Computed values

Formula & Symmetry & Case & expt. & Method & Remark & Result \\
\hline
BaNiO₂ & Cmcm, no. 63 & - & - & r2SCAN meta-GGA & - & density 6.04 g/cm³; ΔE vs. competing phases -80 meV per atom; cohesive energy 5.16 eV per atom \\
CdFe2S4 & Pban & - & - & r2SCAN meta-GGA & - & V/N 25 Å³/atom \\
BeTe & F-43m, no. 216 & -1% uniaxial strain along [111] & - & PBE+SOC & - & conduction-band effective mass 0.36 m_0 \\
Na₃ReO₂N₂ & Fmm2, no. 42 & - & - & r²SCAN+rVV10 & - & enthalpy of formation -1.2 eV per atom \\
TiMoN & I4₁md, no. 109 & - & - & GGA-PBEsol & - & enthalpy of formation -1.0 eV per atom \\
SrB2C2 & I4/mcm & - & - & r2SCAN meta-GGA & - & enthalpy of formation -0.4 eV per atom \\
tausonite (SrTiO₃) & - & - & band gap 3.3 eV (perovskite) & HSE06 hybrid DFT & - & calculated E_gap 3.3 eV \\
LaCuPb & P6₃/mmc, no. 194 & - & - & r²SCAN+rVV10 & - & enthalpy of formation -0.5 eV per atom \\
Zr₂V₃Al & P6₃/mmc, no. 194 & - & - & r2SCAN meta-GGA & - & density 5.74 g/cm³; cohesive energy 4.98 eV per atom; density of states at the Fermi level 1.004 per eV per atom \\
Na2LiNi3O8 & R-3m & - & - & r²SCAN+U & - & calculated E_gap 0.0 eV \\
KNi₂As₂ & I4/mmm, no. 139 & wavelength: 633, thickness: 10 & - & GGA-PBEsol & - & volume-normalized absorption cross-section of a small spherical particle in water, averaged over λ = 400–700 nm 26.4 μm² per μm³; volume-normalized absorption cross-section of a small spherical particle in water, averaged over λ = 700–1350 nm 10.7 μm² per μm³; imaginary part of the interband dielectric function averaged over 800–2500 nm 9.5 \\
NO₂ClF₂ & P1, no. 1 & - & - & HSE06 hybrid DFT & - & calculated direct gap Eg^dir 4.27 eV \\
BaZnBr₄ & I4₁/a, no. 88 & - & - & r2SCAN meta-GGA & - & V/N 33 Å³/atom \\
alpha-Zr₂N₂S & - & - & - & GGA-PBE & - & density 5.48 g/cm³; cohesive energy 6.90 eV per atom \\
Al₂TeSe & R3m, no. 160 & 2D form, 3 layers & - & PBE+D3(BJ) & - & cleavage energy 0.3 J m-2 \\
LuNiOsH6 & R3m & - & - & r2SCAN meta-GGA & the magnetic order is undecided & largest atomic magnetic moment 0.82 Bohr magnetons; μ_0M_s 0.00 T; energy advantage of parallel spin alignment over the best alternative arrangement -1 meV per magnetic atom \\
Sb₂S₃ & P2₁/m, no. 11 & - & Sb2S3 (black, Pnma): density 4.6 g/cm³ (298 K) & GGA-PBEsol & - & density 4.70 g/cm³ \\
LiNiO₂ & P2₁/c, no. 14 & start: r²SCAN & - & spin-polarised G₀W₀@r²SCAN (with PBEsol+U's spin-orbit coupling added) & - & splitting between majority- and minority-spin CBMs in r²SCAN-based G0W0 with spin-orbit interaction 0.00 eV; E(lowest empty d) − E_CBM (G₀W₀/r²SCAN + SOC) 0.00 eV \\
SrCdO₂ & P6₃mc, no. 186 & - & - & r2SCAN meta-GGA & - & magnetic moment per atom 0.0 μ_B/atom \\
pyrite-type MnTe2 & Pa-3 & - & - & HSE06 hybrid DFT & - & calculated direct gap Eg^dir 0.79 eV \\
Ti₄Mo₂Al₃ & P-31m, no. 162 & - & - & GGA-PBE & - & density 5.36 g/cm³; ΔE vs. competing phases 36 meV per atom; cohesive energy 5.22 eV per atom; density of states at the Fermi level 0.79 per eV per atom \\
scheelite-type ErTaO₄ & - & - & - & HSE06 hybrid DFT & 4f levels left out & calculated E_gap 6.2 eV \\
antifluorite Li₂Se & Fm-3m, no. 225 & at 6 GPa & - & GGA-PBEsol & - & hole effective mass (harmonic mean over directions) 0.519 m_0; polycrystalline shear modulus in the Voigt-Reuss-Hill approximation 31.81 GPa; VRH-averaged elastic modulus E 80.60 GPa; C11 93.12 GPa; C12 39.81 GPa \\
WMo2Rh6Zn & Amm2 & - & - & r2SCAN meta-GGA & - & enthalpy of formation -0.2 eV per atom \\
SrBr₂ & P-3m1, no. 164 & - & SrBr2 (P4/n): density 4.22 g/cm³ (288 to 298 K), cohesive energy 263.6 kcal/mol & r2SCAN meta-GGA & - & density 3.52 g/cm³; ΔE vs. competing phases 39 meV per atom; cohesive energy 3.87 eV per atom \\
CsNaS & P4/nmm, no. 129 & element: Na & - & PBEsol, harmonic & - & softest optical mode frequency at q = 0 in GGA-PBEsol (negative if unstable) 53 1/cm; ω_max(Γ) (PBEsol, no NAC) 215 1/cm; minimum phonon wavenumber over wave vectors that double the unit cell (DFT-PBEsol, negative when imaginary) 31 1/cm; largest imaginary phonon frequency from PBEsol (shown as negative, 0 if none) 0 1/cm; maximum lattice vibrational frequency at the PBEsol level 258 1/cm; average phonon wavenumber in GGA-PBEsol 126 1/cm \\
Ti₃W₂O₁₁Cl₂ & P2₁, no. 4 & - & - & r²SCAN+rVV10 & - & bulk elastic modulus 55 GPa \\
Ni3MnO4 & I4/mmm & - & - & r²SCAN+U & - & density 6.38 g/cm³; ΔE vs. competing phases 25 meV per atom \\
B1 NaF & - & at 3 GPa & - & GGA-PBEsol & - & hole effective mass (harmonic mean over directions) 2.220 m_0 \\
MoN & Pnma & double counting: following, kelvin: 600 & - & PBEsol+DMFT at 600 K & - & DMFT magnetic-ion character of the band-edge states (lesser of the two edge values, 0 if there is no gap or a broad band defines it) 0.0 % \\
PbSrTi2O6 & P4mm & - & - & GGA-PBE & - & min. optical phonon freq. at Γ (imag. as negative) -48.84 1/cm \\
Rb₃Cu₃Sb₂ & R-3m, no. 166 & - & - & HSE06 hybrid DFT & - & calculated direct gap Eg^dir 1.89 eV \\